Crystal  Space group  Theory  Remark  Result
SnRhNiSc  F-43m, #216  r²SCAN  -  magnetic moment 0.00 μB/formula unit
magnesium nitrate  Pa-3, #205  HSE  -  net moment per formula unit 0.00 μB
GaSbS₃  Cmc2₁, #36  rev-vdW-DF2  -  net magnetic moment 0.00 μB per formula unit
CoCu2Al  P4mm  GGA-PBE  -  net magnetisation per formula unit 0.36 μB
Pd₁₅Mn₅B  P4/mmm, #123  r²SCAN  the magnetic order is undecided  total spin moment 23.92 μB per formula unit
InGaFe  Pmmm, #47  LDA  -  net moment 0.00 μB/formula unit
Ag₃BaF₁₂  R-3c, #167  r²SCAN  -  total spin moment 1.00 μB per formula unit
Y5Pb3  P63/mcm  HSE  -  total magnetic moment 0.00 μB/formula unit
Ag₂OF  Cmcm, #63  r²SCAN  -  magnetic moment 0.00 μB/formula unit
MnCa₃N₃  Cmcm, #63  r²SCAN  -  total magnetic moment 0.00 μB/formula unit
In₂Co₆CN  Fm-3m, #225  GGA-PBEsol  another spin order may be lower  magnetic moment 4.35 μB/formula unit
NaCl-type terbium mononitride  -  GGA-PBE  4f moments left out  total spin moment 0.00 μB/formula unit
CrVCl₄I₂  C2/m, #12  rVV10  not the ground state  total magnetic moment 4.97 μB/formula unit
Al₂NiGeO₆  R3, #146  r²SCAN  the magnetic order is undecided  net moment 2.0 μB/formula unit
Hf3CoAu5  R-3  GGA-PBE  another spin order may be lower  net magnetic moment 1.45 μB/formula unit
ZnBaOTe  Cmcm, #63  r²SCAN  -  total spin moment 0.00 μB per formula unit